Computed values

r²SCAN gives LiInS2 (R-3m) a unit cell volume (hexagonal axes) of 224.4 Å³, a number of formula units Z of 3 and a volume per atom of 18.70 Å³.
PBEsol predicts that tetragonal AsMnMo (P4/nmm) has a unit-cell volume (Z = 2) of 90.13 Å³.
r2SCAN+rVV10 gives monoclinic Sb3Te7 (C2) a conventional cell volume (160 atoms) of 5258 Å³.
WC predicts that orthorhombic Al2As2GaInP2 (Pmm2) has a cell volume of 182.5 Å³, a number of formula units Z of 1 and a volume per atom of 22.82 Å³.
r2SCAN+U gives trigonal Co2GaLi3O6 (P-3m1) a cell volume V (Z = 1) of 98.76 Å³ and a volume per atom of 8.230 Å³.
r2SCAN+SOC predicts that trigonal Ge5Se5SnTe (P3m1) has a unit cell volume of 302.6 Å³ and a number of atoms in the cell of 12.
MACE-MPA-0 (machine-learned potential) predicts that orthorhombic B3CMo6 (Amm2) has a conventional cell volume of 223.5 Å³ and a number of formula units Z of 2.
PBEsol predicts that tetragonal Al2InN4Y (P-42m) has a conventional cell volume of 106.3 Å³ and a number of atoms in the cell of 8.